Task: estimate the DFT-HSE06 result for tetragonal Ni<sub>5</sub>SiAs [P4/mmm] (uniaxial strain ∥ [001]: +1%).
Answer: lowest Γ-point phonon frequency excluding acoustic modes (imaginary reported as negative) 141.5 cm-1

Task: estimate the GFN1-xTB (tight binding) result for orthorhombic Sn<sub>2</sub>Ge<sub>4</sub>SiC [Fmm2] (uniaxial strain ∥ [001]: +1.6%).
Answer: lowest Γ-point phonon frequency excluding acoustic modes (imaginary reported as negative) 41.17 cm-1

Q: What does PET-OMat-S+D3(BJ) (machine-learned potential) give for Zn6SeSTe4 [I222] (-2.4% biaxial strain in the (010) plane)?
A: The lowest Γ-point phonon frequency excluding acoustic modes (imaginary reported as negative) is 49.73 cm-1.

Q: What does HSEsol+SOC give for orthorhombic CsKAuAs [Ama2]?
A: The lowest Γ-point phonon frequency excluding acoustic modes (imaginary reported as negative) is 40.10 cm-1.

Q: What does MACE-MPA-0 (machine-learned potential) give for triclinic Lu<sub>3</sub>CuO<sub>6</sub> [P-1] (uniaxial strain ∥ [100]: +3%)?
A: The lowest Γ-point phonon frequency excluding acoustic modes (imaginary reported as negative) is 73.86 cm-1.

Task: estimate the rVV10 result for monoclinic W<sub>2</sub>SeS<sub>2</sub>Te [Cm].
Answer: lowest Γ-point phonon frequency excluding acoustic modes (imaginary reported as negative) 19.76 cm-1

Task: estimate the r2SCAN+D3(BJ)-ATM result for Li3MoO3F3 [R3] (at 6 GPa).
Answer: lowest Γ-point phonon frequency excluding acoustic modes (imaginary reported as negative) 188.9 cm-1, orientationally averaged electronic relative permittivity ε<sub>r</sub>,∞ 2.975, directionally averaged long-wavelength refractive index 1.725 and extraordinary minus ordinary refractive index -0.147

Q: What does MACE-MPA-0 (machine-learned potential) give for NiAuAgIn2 [P3m1]?
A: The lowest Γ-point phonon frequency excluding acoustic modes (imaginary reported as negative) is 49.53 cm-1.

Q: What does DFT-PBEsol give for orthorhombic Zr<sub>2</sub>NbVN<sub>4</sub> [Pmm2]?
A: The lowest Γ-point phonon frequency excluding acoustic modes (imaginary reported as negative) is 135.1 cm-1, the electron-phonon coupling strength λ is 0.522 and the electron mean free path at 300 K is 3.338 nm.

Task: estimate the DFT-r2SCAN result for hexagonal ZnP<sub>2</sub> [P6<sub>3</sub>/mmc].
Answer: lowest Γ-point phonon frequency excluding acoustic modes (imaginary reported as negative) 58.93 cm-1

Task: estimate the BEEF-vdW result for orthorhombic TaRuNiPt [Pmmm].
Answer: lowest Γ-point phonon frequency excluding acoustic modes (imaginary reported as negative) 98.87 cm-1

Q: What does DFT-HSE06 give for rhombohedral BaPdCdGa [R3m] (uniaxial strain ∥ [0001]: +1%)?
A: The lowest Γ-point phonon frequency excluding acoustic modes (imaginary reported as negative) is 58.62 cm-1.